TiSi2C3 (Imm2), (010) surface, 9.6 Å film by optB86b-vdW => surface ionisation energy 5.65 eV